Computed values

Task: estimate the r²SCAN result for the Mg3Rh4Sb (11-20) surface (#166) (outermost layer Mg3Rh4Sb, subsurface Mg3Rh4Sb).
Answer: surface relaxation Δz of the outer Mg atoms (relative to the slab center, outward positive) 0.10 Å, surface relaxation Δz of the outer Rh atoms (relative to the slab center, outward positive) -0.14 Å and surface relaxation Δz of the outer Sb atoms (relative to the slab center, outward positive) 0.10 Å

Q: What does r2SCAN+rVV10 give for TaMo2Se6 (#12)?
A: The ħω_p (intraband, unscreened) is 1.52 eV, the minimum principal-axis bare plasma energy ħω_p,min is 0.45 eV, the lowest-energy plasmon is 21.07 eV, the fraction of incident sunlight absorbed by an opaque specimen is 61 %, the luminous transmittance of a 10 nm thick film is 42 % and the spectral extent of optical hyperbolicity is 0.00 eV.

Q: What does PET-OMAD-S+D3(BJ) (machine-learned potential) give for Mg2ZnCd2S5 (Imm2)?
A: The enthalpy of formation is -1.03 eV/atom.

Q: What does r²SCAN give for Mn5SiC (#63)?
A: The nearest-neighbour Mn–C distance is 2.00 Å and the nearest-neighbour Mn–Si distance is 2.33 Å.